Simulation summary

CuLi2S2Se2V in #25 | r2SCAN | net magnetization 0.00 Bohr magnetons per atom
Cs2P3 in Fmmm | HSE06 | calculated minimum direct band gap 1.46 eV
CIn2OTi4 in #164 | r2SCAN (remark: the magnetic order is undecided) | net magnetization 0.00 Bohr magnetons per atom
Na5NiO2S in #123 | r²SCAN shifted to the HSE06 gap | direct absorption onset at α = 1 μm⁻¹ 2.83 eV | calculated offset of the absorption onset above the band gap 0.03 eV | direct absorption onset at α = 10 μm⁻¹ 3.99 eV | linear absorption coefficient (direct transitions, 589 nm) 0.00 per μm | ideal solar cell efficiency for a 0.5 μm thick absorber with direct absorption only 1.9 %
HfMnO3 in #148, T/K = 600 | r²SCAN+U | upper cut-off frequency enclosing 50% of the integrated spectral thermal conductivity κ(ω) 52 cm^-1 | upper cut-off frequency enclosing 90% of the integrated spectral thermal conductivity κ(ω) 179 cm^-1
copper pyrovanadate (Cu2V2O7) in #12 | r²SCAN+U | principal component of the electric field gradient at the copper site -15.8 ×10²¹ V/m² | EFG asymmetry (Cu) 0.04 | Cu quadrupolar coupling constant CQ (absolute value) 84.1 MHz | frequency of the uppermost Cu NQR line 42.1 MHz | principal component of the electric field gradient at the vanadium site 4.98 ×10²¹ V/m² | EFG asymmetry (V) 0.18
barium orthogermanate (Ba2GeO4) in #14, vacancy on the Ge sublattice (V_Ge) | HSE06 | E(3+/2+) - E_VBM 0.67 eV | E_CBM - E(3+/2+) 5.15 eV | E(2+/1+) - E_VBM 1.53 eV | E_CBM - E(2+/1+) 4.29 eV | E(1+/0) - E_VBM 2.22 eV | E_CBM - E(1+/0) 3.60 eV
Mn2Au4Pd3 in C2/m | r2SCAN (remark: not the ground state) | heat of formation -0.33 eV per atom
B2BaS4 in #167 | r²SCAN+rVV10 shifted to the HSE06 gap | long-wavelength refractive index 2.10 | high-frequency dielectric constant 4.40 | real part of the complex refractive index at 589 nm 2.19 | long-wavelength birefringence 0.359 | birefringence at a wavelength of 589 nm 0.418 | Abbe number 17
Na4Ga3Ge3O12Cl in P-43n | r2SCAN | electron Fröhlich coupling constant 2.56 | polaron binding energy E_pol (electron) 134 meV | polaron mass for electrons 0.76 m_0 | average LO phonon energy 51 meV
GeLaPd2Pt in #107 | r2SCAN | Drude plasma energy ħΩ_p 3.82 eV | rms band velocity at the Fermi level 4.70 ×10⁵ m/s | product of resistivity and mean free path 16.6 ×10⁻¹⁶ Ω m² | minimum plasma frequency 3.50 eV | Drude plasma energy (maximum over directions) 4.39 eV | ρ × λ (best axis) 13.8 ×10⁻¹⁶ Ω m²
Ag2HgSiSe2S2 in Fmm2 | r2SCAN | mean Ag Bader volume 22.7 Å3 | mean Hg Bader volume 26.3 Å3 | mean Si Bader volume 7.4 Å3 | mean Se Bader volume 30.1 Å3 | mean S Bader volume 27.0 Å3
C4H12O10Sr in #2 | r²SCAN+rVV10 | elastic modulus c44 10.7 GPa | elastic modulus c55 17.3 GPa | elastic modulus c66 6.0 GPa | elastic modulus c14 -0.6 GPa | elastic modulus c15 12.0 GPa | elastic modulus c16 1.0 GPa
CSScY in #187 | PET-OMAD-S (machine-learned potential) | lowest Γ-point phonon frequency excluding acoustic modes (imaginary reported as negative) 83.96 cm^-1
Hf3O8Te in #147 | HSE06 | calculated minimum direct band gap 6.06 eV
As2Fe2O7 in #12 | PBEsol | lowest Γ-point phonon frequency excluding acoustic modes (imaginary reported as negative) -74.79 cm^-1